With r2SCAN+rVV10, we obtain for Zr₄Hf₄RbCsN₁₀ in Pmc2₁, No. 26 a total spin moment of 0.00 μB/formula unit.